First-principles data

Ba₄CaCu₂Fe₄F₂₈ (No. 5) | r²SCAN+U | mean Bader charge on barium atoms 1.77 e | mean Bader charge on calcium atoms 1.71 e | mean Bader charge on copper atoms 1.68 e | mean Bader charge on iron atoms 2.13 e | mean Bader charge on fluorine atoms -0.74 e
CdBeSe₂ (No. 115) | r²SCAN | mean Bader charge on cadmium atoms 0.79 e | mean Bader charge on beryllium atoms 1.64 e | mean Bader charge on selenium atoms -1.21 e
MgHf₂Co₃ (No. 123) | r²SCAN | mean Bader charge on magnesium atoms 1.55 e | mean Bader charge on hafnium atoms 1.33 e | mean Bader charge on cobalt atoms -1.40 e
Ti₄NbS₈ (No. 166) | r²SCAN | mean Bader charge on titanium atoms 1.74 e | mean Bader charge on niobium atoms 1.79 e | mean Bader charge on sulfur atoms -1.10 e
V₅WCr₄ (No. 123) | r²SCAN | mean Bader charge on vanadium atoms 0.51 e | mean Bader charge on tungsten atoms -0.86 e | mean Bader charge on chromium atoms -0.42 e
KNa3Br4 (Cmmm) | r²SCAN+rVV10 | mean Bader charge on potassium atoms 0.82 e | mean Bader charge on sodium atoms 0.88 e | mean Bader charge on bromine atoms -0.86 e
ScAl2F9 (P-3m1) | r²SCAN | mean Bader charge on scandium atoms 2.30 e | mean Bader charge on aluminum atoms 2.66 e | mean Bader charge on fluorine atoms -0.85 e
YbBi₂S₄ (No. 62) | r²SCAN | mean Bader charge on ytterbium atoms 1.62 e | mean Bader charge on bismuth atoms 1.32 e | mean Bader charge on sulfur atoms -1.07 e
AuGaTe₂ (No. 72) | r²SCAN+rVV10 | mean Bader charge on gold atoms -0.20 e | mean Bader charge on gallium atoms 0.68 e | mean Bader charge on tellurium atoms -0.24 e
Y₃SnSe₂ (No. 71) | r²SCAN+rVV10 | mean Bader charge on yttrium atoms 1.71 e | mean Bader charge on tin atoms -2.01 e | mean Bader charge on selenium atoms -1.57 e
IrO3 (P6322) | r²SCAN | mean Bader charge on iridium atoms 2.30 e | mean Bader charge on oxygen atoms -0.77 e
aluminium arsenite (No. 148) | r²SCAN+rVV10 | mean Bader charge on aluminum atoms 2.60 e | mean Bader charge on arsenic atoms 1.82 e | mean Bader charge on oxygen atoms -1.47 e
Hf₂NiZn (No. 123) | r²SCAN | mean Bader charge on hafnium atoms 1.24 e | mean Bader charge on nickel atoms -1.38 e | mean Bader charge on zinc atoms -1.09 e
Sc₆Pd₅Ge (No. 71) | r²SCAN | mean Bader charge on scandium atoms 1.59 e | mean Bader charge on palladium atoms -1.59 e | mean Bader charge on germanium atoms -1.56 e
Hf₄NiC₂ (No. 63) | r²SCAN | mean Bader charge on hafnium atoms 1.61 e | mean Bader charge on nickel atoms -2.02 e | mean Bader charge on carbon atoms -2.21 e
MgCo₂Al₃ (No. 123) | r²SCAN | mean Bader charge on magnesium atoms 1.48 e | mean Bader charge on cobalt atoms -2.29 e | mean Bader charge on aluminum atoms 1.03 e